{"compound": "Zr3GeP", "space_group": "P-1", "method": "DFT (r2SCAN)", "V/N [Å³/atom]": 20.2}
{"compound": "Ca2Zr3O8", "space_group": "C2/m", "method": "GW (G0W0 from r2SCAN)", "calculated Eg [eV]": 6.15}
{"compound": "cubic GaP(110)/cubic Cu3NbSe4(110)", "method": "r2SCAN+rVV10", "ideal work of separation (W_sep) [J/m²]": 0.876, "minimum interfacial distance [Å]": 2.20, "interface dipole Δ [eV]": 0.343}
{"compound": "BiCr(SeO3)3", "space_group": "P2_12_12_1", "method": "r2SCAN+U", "principal component of the electric field gradient at the bismuth site [×10²¹ V/m²]": -28.4, "η of the EFG at Bi": 0.41, "size of the Bi NMR quadrupolar coupling CQ [MHz]": 290, "highest Bi NQR frequency [MHz]": 47.7, "principal component of the electric field gradient at the chromium site [×10²¹ V/m²]": -2.06, "η of the EFG at Cr": 0.39}
{"compound": "CdI2-type titanium ditelluride", "method": "HSE06+D3", "ΔHf [eV atom⁻¹]": -0.82, "experiment": "formation enthalpy -50.9 kcal/mol"}
{"compound": "Sc4CoRh2Ga", "space_group": "R-3m", "method": "DFT (r2SCAN)", "ΔHf [eV atom⁻¹]": -0.75}
{"compound": "LaY2ZrN4", "space_group": "P2/m", "method": "DFT (r2SCAN)", "second-order elastic constant C46 [GPa]": 3.2}
{"compound": "SmPt2Si2", "space_group": "P4/nmm", "system": "(101) surface, ending in half a plane of Sm over PtSi", "method": "DFT (r2SCAN)", "displacement of surface samarium atoms away from the middle of the slab [Å]": -0.27}